Simulation summary

OFR2 predicts that ordered In0.2Al0.8P0.2As0.8 (space group No. 160) has a formation energy from the elements of -0.50 eV/atom.

BLYP gives HfNb3PtIn (space group P1) (remark: doubtful: it includes the strain energy of another functional's geometry) a formation energy from the elements of -0.19 eV/atom.